Computed values

r²SCAN gives orthorhombic In4AlP4Sb [#44] ((001)-plane biaxial strain: +3%) (remark: doubtful) an extinction coefficient at 589 nm of 0.490.
LDA predicts that Pb2Sn2STe3 [P4mm] (remark: doubtful) has an extinction coefficient at 589 nm of 4.956.